DFT results

Crystal  Space group  Functional  Volume of the conventional unit cell [Å³]  Number of formula units Z  Volume per atom [Å³]
WSSe  P-6m2, hexagonal  PBE+D3(BJ)  111.5  2  18.59